Formula  Symmetry  Theory  Remark  Result
monoclinic ZnBeGe2N4  Pc  r2SCAN  -  total magnetic moment per formula unit 0.00 μB
Fe2CoMn3Ni2  R3m  r2SCAN  another spin order may be lower  magnetic moment 20.02 μB per formula unit
Zn2InPTe2  Imm2  r2SCAN+rVV10  -  magnetic moment 0.00 μB per formula unit
orthorhombic ZnGa2GeAsP3  Cmc2_1  r2SCAN  -  magnetic moment per formula unit 0.00 μB
rhombohedral BaCe(CO3)2F  R-3m  r2SCAN+U  -  net magnetic moment per f.u. 1.00 μ_B
orthorhombic YPd2Ge  Pnma  r2SCAN  -  magnetic moment 0.00 μB per formula unit
tetragonal MgZn3S4  P-4m2  r2SCAN  -  net magnetic moment 0.00 μB per formula unit
Pd6P  P21/c  r2SCAN  -  magnetic moment 0.00 μB/formula unit
cubic CoInF3  Pm-3m  r2SCAN+U  -  total spin moment 0.00 μB/formula unit
trigonal BaNiZnCl6  P312  LDA  another spin order may be lower  total spin moment per formula unit 2.00 μB
BiBO3  C2  r2SCAN+rVV10  -  magnetic moment per formula unit 0.00 μB
orthorhombic MgPdSn  Pnma  r2SCAN  -  magnetic moment 0.00 μB per formula unit
Rb2PbPu3O12  P-1  r2SCAN+U  -  total magnetic moment per formula unit 2.00 μB
BaPbP2S6  Pc  r2SCAN+rVV10  -  total spin moment 0.00 μB per formula unit
orthorhombic MnFe6In5O18  Pnnm  r2SCAN+U+rVV10  -  magnetic moment 0.00 μB per formula unit
orthorhombic Cs3CdGaO4  P2_12_12_1  r2SCAN  -  magnetic moment per formula unit 0.00 μB
hexagonal KGeAs  P6_3mc  r2SCAN  -  total spin moment per formula unit 0.00 μB
CsSn2Br5  I4/mcm  r2SCAN+rVV10  -  total spin moment per formula unit 0.00 μB
trigonal RuIrCo  P3m1  LDA  another spin order may be lower  net magnetic moment 1.25 μB per formula unit
RbBa2ReO6  P21/c  r2SCAN  -  magnetic moment per formula unit 0.00 μB
tetragonal MnAl2  P4/mmm  PBEsol  other calculations of this phase find no net moment  magnetic moment 1.21 μB/formula unit
tetragonal HfNbFe4Sn2  P4/mmm  r2SCAN  -  magnetic moment per formula unit 0.00 μB
RhCo5  P4/mmm  r2SCAN  another spin order may be lower  magnetic moment per formula unit 10.28 μB
tetragonal Li2CaAs2  I4/mmm  r2SCAN  -  total spin moment 0.00 μB/formula unit